Compound; Method; Remark; Work of separation W_sep [J/m2]; Adhesion work (no more than twice the surface energy of the metal) [J/m2]; Young contact angle θY [deg]
Bi(0001) on top of polar orthorhombic hafnia-structured HfO2(110); r2SCAN+rVV10; this method failed a lab check: a work of adhesion's change between two substrates; 0.56; 0.56; 38